Calculated properties

When a (20-25)-oriented rhombohedral Ta6Zn7 surface (R-3m, No. 166) is calculated with r2SCAN, the surface energy γ is 2.41 J m-2.

We ran PBEsol on the (170) surface of NbNiB3 (Cmcm) (no spin) and found that its surface energy γ is 2.18 J m-2.